r2SCAN predicts that the (10-10) facet of hexagonal Zr7Pt3 (P6_3mc) has a surface energy of 1.6 J/m2.

r2SCAN predicts that the (10-13) facet of hexagonal AlVN2 (P6_3/mmc) has a surface energy of 2.8 J/m2.

HSE06 predicts that the (001) facet of orthorhombic Li9BiSb2 (Immm) (thickness t = 6.9 Å) has a surface energy of 0.6 J/m2.

r2SCAN predicts that the (10-1) facet of monoclinic CaY5Se6 (C2/m) (outermost layer CaY5Se6, subsurface CaY5Se6) has a surface energy of 0.5 J/m2.

r2SCAN gives the (010) facet of orthorhombic Fe3Pd5 (Cmmm) a surface energy of 1.9 J/m2.

r2SCAN+rVV10 gives the (10-10) surface of Cd3Te2S (P3m1) a surface energy of 0.5 J/m2.

MS0 predicts that the (010) facet of orthorhombic ordered Sc0.6In0.2Ga0.2N (Imm2) (thickness t = 6.8 Å) (remark: doubtful: it includes the strain energy of another functional's geometry) has a surface energy of 1.0 J/m2.

r2SCAN gives the (01-15) facet of rhombohedral ordered In0.5Ga0.5Te (R3m) (remark: may be polar) a surface energy of 0.4 J/m2.

r2SCAN predicts that the (0001) facet of trigonal TaW30N48 (P-31m) has a surface energy of 1.8 J/m2.

HSE06 predicts that the (010) facet of monoclinic Ga2SeTe2 (Cc) (thickness t = 7.0 Å) has a surface energy of 0.5 J/m2.

r2SCAN predicts that the (102) facet of monoclinic Zr4PtSi4 (P2_1/c) has a surface energy of 1.6 J/m2.

r2SCAN+rVV10 gives the (11-20) facet of rhombohedral BiSbTe3 (R3m) a surface energy of 0.5 J/m2.

r2SCAN gives the (010) facet of orthorhombic ScNiGe (Pnma) (thickness t = 8.1 Å) a surface energy of 1.8 J/m2.

PET-OMAD-S (machine-learned potential) gives the (010) facet of orthorhombic Mg4La2PtCu (Amm2) (thickness t = 8.7 Å) a surface energy of 0.8 J/m2.

PET-OMat-S (machine-learned potential) gives the (110) surface of TiMnAl2 (P4/mmm) (7.8 Å film) a surface energy of 1.7 J/m2.

r2SCAN gives the (0001) surface of Ti3H (P-3m1) a surface energy of 0.2 J/m2.